First-principles data

r2SCAN meta-GGA gives LiMgPdSb (F-43m, no. 216) a lightness in the CIE L*a*b* color space of 74, a redness (a*) of 0.00, a CIELAB b* of -5 and a CIELAB chroma C* of 5.

r2SCAN meta-GGA gives Hf2Pd (Fd-3m) a lightness in the CIE L*a*b* color space of 75, a redness (a*) of 0.00, a CIELAB b* of 0.00 and a CIELAB chroma C* of 0.00.

r2SCAN meta-GGA gives La5AuGa4 (P4/mmm) a lightness in the CIE L*a*b* color space of 83, a redness (a*) of -2, a CIELAB b* of 1 and a CIELAB chroma C* of 2.

r2SCAN meta-GGA gives Al7Ga4Y3 (C2/m, no. 12) a lightness in the CIE L*a*b* color space of 84, a redness (a*) of 0.00, a CIELAB b* of 1 and a CIELAB chroma C* of 1.

r2SCAN meta-GGA predicts that Ca6Mg2P (Fm-3m, no. 225) has a lightness in the CIE L*a*b* color space of 71, a redness (a*) of 13, a CIELAB b* of 0.00 and a CIELAB chroma C* of 13.

r2SCAN meta-GGA gives In3SnSr2 (Cm, no. 8) a lightness in the CIE L*a*b* color space of 82, a redness (a*) of -4, a CIELAB b* of 0.00 and a CIELAB chroma C* of 4.

r2SCAN meta-GGA predicts that CrNi3Sb4 (P-3m1, no. 164) has a lightness in the CIE L*a*b* color space of 76, a redness (a*) of 3, a CIELAB b* of 7 and a CIELAB chroma C* of 8.

r2SCAN meta-GGA gives CGeSiY4 (Cmcm, no. 63) a lightness in the CIE L*a*b* color space of 74, a redness (a*) of -2, a CIELAB b* of 6 and a CIELAB chroma C* of 7.

r2SCAN meta-GGA predicts that Ba2In2Sn5 (P4/mmm, no. 123) has a lightness in the CIE L*a*b* color space of 86, a redness (a*) of 3, a CIELAB b* of 3 and a CIELAB chroma C* of 4.

r²SCAN+rVV10 gives Bi2LaPt (P4/nmm, no. 129) a lightness in the CIE L*a*b* color space of 77, a redness (a*) of 4, a CIELAB b* of 8 and a CIELAB chroma C* of 9.

r2SCAN meta-GGA predicts that AuGe2Ni (P-3m1, no. 164) has a lightness in the CIE L*a*b* color space of 83, a redness (a*) of 1, a CIELAB b* of 9 and a CIELAB chroma C* of 9.

r2SCAN meta-GGA gives CaHfPt2 (P4/mmm, no. 123) a lightness in the CIE L*a*b* color space of 77, a redness (a*) of 3, a CIELAB b* of 15 and a CIELAB chroma C* of 16.

r2SCAN meta-GGA gives ThCr2Si2-type CeIr2Si2 a lightness in the CIE L*a*b* color space of 76, a redness (a*) of -1, a CIELAB b* of 5 and a CIELAB chroma C* of 5.

r2SCAN meta-GGA gives In2Yb (P63/mmc, no. 194) a lightness in the CIE L*a*b* color space of 85, a redness (a*) of -2, a CIELAB b* of 4 and a CIELAB chroma C* of 4.

r2SCAN meta-GGA gives Ag4La2MgSn3 (P-4m2, no. 115) a lightness in the CIE L*a*b* color space of 76, a redness (a*) of -1, a CIELAB b* of 3 and a CIELAB chroma C* of 3.

r2SCAN meta-GGA predicts that ScVMn4 (R3m) has a lightness in the CIE L*a*b* color space of 80, a redness (a*) of -1, a CIELAB b* of 5 and a CIELAB chroma C* of 5.

r2SCAN meta-GGA gives Ru3ZnZr4 (Pmmm, no. 47) a lightness in the CIE L*a*b* color space of 78, a redness (a*) of 2, a CIELAB b* of 5 and a CIELAB chroma C* of 5.

r2SCAN meta-GGA gives Y2ZnIn (P4/mmm) a lightness in the CIE L*a*b* color space of 79, a redness (a*) of 2, a CIELAB b* of -1 and a CIELAB chroma C* of 2.

r2SCAN meta-GGA gives Bi4Mg4Pd5 (R3m, no. 160) a lightness in the CIE L*a*b* color space of 68, a redness (a*) of -1, a CIELAB b* of -12 and a CIELAB chroma C* of 12.

r2SCAN meta-GGA gives GeNi3 (Pmmn, no. 59) a lightness in the CIE L*a*b* color space of 80, a redness (a*) of 0.00, a CIELAB b* of 7 and a CIELAB chroma C* of 7.

r2SCAN meta-GGA predicts that Fe2PrSi2 (I4/mmm, no. 139) has a lightness in the CIE L*a*b* color space of 71, a redness (a*) of 1, a CIELAB b* of 2 and a CIELAB chroma C* of 2.

r2SCAN meta-GGA predicts that Ag2Cl6LiZn (P1, no. 1) has a lightness in the CIE L*a*b* color space of 39, a redness (a*) of 5, a CIELAB b* of 14 and a CIELAB chroma C* of 15.

r2SCAN meta-GGA gives BIr2Rh4Sc2 (I4/mmm, no. 139) a lightness in the CIE L*a*b* color space of 75, a redness (a*) of -1, a CIELAB b* of -7 and a CIELAB chroma C* of 7.

r2SCAN meta-GGA predicts that O2Sc2Sn (I4/mmm, no. 139) has a lightness in the CIE L*a*b* color space of 67, a redness (a*) of 0.00, a CIELAB b* of 5 and a CIELAB chroma C* of 5.